crystal & symmetry & theory & maximum first-shell bond length around cobalt [Å] \\
\hline
Mn2Fe4CoNi5 & Pmm2 & DFT-PBEsol & 2.482 \\